Calculated properties

With r2SCAN+U, we obtain for CoBaO2Cl (No. 63) a main component Vzz of the EFG tensor at Cl of 0.27 ×10²¹ V/m², an electric field gradient asymmetry η at the chlorine nucleus of 0.83, an absolute value of eQV_zz/h at the chlorine nucleus of 0.536 MHz and a highest Cl NQR frequency of 0.297 MHz.

Calculations on GaTeCl (No. 58) with r2SCAN+rVV10 yield a main component Vzz of the EFG tensor at Ga of 1.57 ×10²¹ V/m², an electric field gradient asymmetry η at the gallium nucleus of 0.23, an absolute value of eQV_zz/h at the gallium nucleus of 6.49 MHz, a highest Ga NQR frequency of 3.27 MHz, a main component Vzz of the EFG tensor at Te of -21.4 ×10²¹ V/m² and an electric field gradient asymmetry η at the tellurium nucleus of 0.10.

With r2SCAN, we obtain for MnCoAlB2 (Amm2) a main component Vzz of the EFG tensor at Mn of 1.95 ×10²¹ V/m², an electric field gradient asymmetry η at the manganese nucleus of 0.66, an absolute value of eQV_zz/h at the manganese nucleus of 15.6 MHz, a highest Mn NQR frequency of 4.36 MHz, a main component Vzz of the EFG tensor at Co of -2.06 ×10²¹ V/m² and an electric field gradient asymmetry η at the cobalt nucleus of 0.38.

With r2SCAN, we obtain for Al6Mn6Zr (No. 44) a main component Vzz of the EFG tensor at Zr of 2.57 ×10²¹ V/m², an electric field gradient asymmetry η at the zirconium nucleus of 0.27, an absolute value of eQV_zz/h at the zirconium nucleus of 10.9 MHz and a highest Zr NQR frequency of 3.23 MHz.

Calculations on BaYP2O8 (No. 12) with r2SCAN yield a main component Vzz of the EFG tensor at Ba of 12.9 ×10²¹ V/m², an electric field gradient asymmetry η at the barium nucleus of 0.37, an absolute value of eQV_zz/h at the barium nucleus of 73.8 MHz, a highest Ba NQR frequency of 37.7 MHz, a main component Vzz of the EFG tensor at Y of -6.64 ×10²¹ V/m² and an electric field gradient asymmetry η at the yttrium nucleus of 0.40.

Calculations on AlGaAu (No. 131) with r2SCAN yield a main component Vzz of the EFG tensor at Ga of 2.16 ×10²¹ V/m², an electric field gradient asymmetry η at the gallium nucleus of 0.00, an absolute value of eQV_zz/h at the gallium nucleus of 8.94 MHz, a highest Ga NQR frequency of 4.47 MHz, a main component Vzz of the EFG tensor at Al of -0.68 ×10²¹ V/m² and an electric field gradient asymmetry η at the aluminum nucleus of 0.00.

With r2SCAN, we obtain for HfRbF5 (No. 64) a main component Vzz of the EFG tensor at Rb of -1.84 ×10²¹ V/m², an electric field gradient asymmetry η at the rubidium nucleus of 0.93, an absolute value of eQV_zz/h at the rubidium nucleus of 5.93 MHz, a highest Rb NQR frequency of 3.37 MHz, a main component Vzz of the EFG tensor at Hf of -22.2 ×10²¹ V/m² and an electric field gradient asymmetry η at the hafnium nucleus of 0.13.